## BePbSb₂ in I4̄2d, #122
r2SCAN+D3(BJ) results
unit cell volume: 462.7 Å³
number of atoms in the cell: 16

## Na₅Al₃Cr₂O₁₀ in C2/m, #12
r2SCAN+U results
cell volume (40 atoms): 388.4 Å³

## Ta2NbVO10 in Pm
LDA+U results
cell volume (Z = 1): 218.0 Å³

## NbVNi₁₂In₂ in I4/mmm, #139
GGA-PBEsol results
unit cell volume (32 atoms): 380.0 Å³

## PdF4 in Fdd2
r²SCAN results
cell volume V: 499.9 Å³
number of formula units Z: 8

## SnPbSSe in Pmmn, #59
GGA-PBEsol results
unit-cell volume (Z = 2): 206.8 Å³

## Y₆Pt₂Te₃Se in C2/m, #12
r2SCAN+rVV10 results
unit cell volume: 646.3 Å³
number of formula units Z: 2

## Lu2SbO2 in I4/mmm
HSE results
unit-cell volume: 186.4 Å³
number of atoms in the cell: 10
volume per atom: 18.64 Å³

## Na4Sb3Br3 in Cm
PBEsol+D3(BJ) results
unit cell volume (20 atoms): 591.2 Å³
volume per atom: 29.56 Å³

## Cr₂Co₃Cu in P4/mmm, #123
SevenNet-0 (machine-learned potential) results
volume of the conventional unit cell (6 atoms): 66.82 Å³
volume per atom: 11.14 Å³

## HfTi₂In in Pmmm, #47
r²SCAN results
volume of the conventional unit cell (Z = 1): 77.42 Å³

## RbLiWO₄ in P31c, #159
vdW-DF-cx results
unit cell volume: 257.4 Å³
number of atoms in the cell: 14